First-principles data

crystal & symmetry & system & theory & substitution energy [eV] \\
\hline
CsLiCdTe$_2$ & I$\bar{4}$m2, #119 & point defect K$_\text{Cs}$, 1 of 9 replaced & HSE06 hybrid DFT & 0.32 \\
α-technetium trichloride & - & point defect Fe$_\text{Tc}$, 1 of 6 replaced & MACE-MPA-0+D3(BJ) (machine-learned potential) & 0.90 \\